DFT results

Crystal	Space group	Case	Method	Remark	Result
LuNbCo4	F-43m	-	PBEsol+SOC	-	electronic DOS in a window of about ±0.4 eV centered on the Fermi energy 1.266 states/eV per atom
tetragonal CuMn4GaSe8	I-4m2, tetragonal	-	DFT (PBEsol)	-	electronic DOS in a window of about ±0.4 eV centered on the Fermi energy 0.654 states/eV per atom; spin polarisation near the Fermi level -4.29 %; maximum local spin moment 3.411 μ_B
trigonal Pt5SSe8Te	P3m1, trigonal	-	r²SCAN-L	doubtful	electronic DOS in a window of about ±0.4 eV centered on the Fermi energy 0.279 states/eV per atom
rhombohedral Hf2Zr2C3O	R-3m, rhombohedral	S_O, 1 in 4	vdW-DF2	-	electronic DOS in a window of about ±0.4 eV centered on the Fermi energy 0.311 states/eV per atom
monoclinic Y4CSeS2	P2/m, monoclinic	I_S (site 2 of 2), 1 in 8	r2SCAN meta-GGA	-	electronic DOS in a window of about ±0.4 eV centered on the Fermi energy 0.290 states/eV per atom
triclinic C20H20AsF6O4S12	P-1, triclinic	at 3 GPa	rVV10	-	electronic DOS in a window of about ±0.4 eV centered on the Fermi energy 0.066 states/eV per atom
tetragonal Nb3Ru4Cu	I4/mmm, tetragonal	V_Nb^0 (8-fold site), 32-atom cell	GAM	-	electronic DOS in a window of about ±0.4 eV centered on the Fermi energy 0.617 states/eV per atom
orthorhombic Pt3MoSe6Te2	Pmm2, orthorhombic	-	rev-vdW-DF2	-	electronic DOS in a window of about ±0.4 eV centered on the Fermi energy 0.618 states/eV per atom
Zr3Pd4P4	Immm	-	r2SCAN meta-GGA	-	electronic DOS in a window of about ±0.4 eV centered on the Fermi energy 0.362 states/eV per atom
rhombohedral Ti5C3P2	R-3m, rhombohedral	V_Ti^0 (site 3 of 3), 40-atom cell	r2SCAN meta-GGA	-	electronic DOS in a window of about ±0.4 eV centered on the Fermi energy 0.394 states/eV per atom
Heusler TiFe2Sn	-	-	DFT (PBEsol)	-	electronic DOS in a window of about ±0.4 eV centered on the Fermi energy 0.516 states/eV per atom
orthorhombic SnSb (tin antimonide)	Pmma, orthorhombic	1 + 1 superlattice	r2SCAN meta-GGA	-	electronic DOS in a window of about ±0.4 eV centered on the Fermi energy 0.443 states/eV per atom
SnGe2	Pmm2	neutral F interstitial, 24-atom cell	HSE06 hybrid DFT	-	electronic DOS in a window of about ±0.4 eV centered on the Fermi energy 0.101 states/eV per atom
orthorhombic Sn2CdS3	Cmmm, orthorhombic	Cmmm order	r²SCAN+D3(BJ)	-	electronic DOS in a window of about ±0.4 eV centered on the Fermi energy 0.117 states/eV per atom; total-energy difference E − E(ordered I4/mmm) 13.83 meV/atom
Pt7Ni	Fm-3m	neutral O interstitial, 32-atom cell	TM	-	electronic DOS in a window of about ±0.4 eV centered on the Fermi energy 1.244 states/eV per atom; spin polarisation near the Fermi level -17.37 %; maximum local spin moment 0.987 μ_B
tetragonal Zr3AgZn2	P4/mmm, tetragonal	-	DFT (PBEsol)	doubtful: the cells may differ in a second way, such as a distortion that only some of them made, so their differences needn't come from the stated change	electronic DOS in a window of about ±0.4 eV centered on the Fermi energy 0.910 states/eV per atom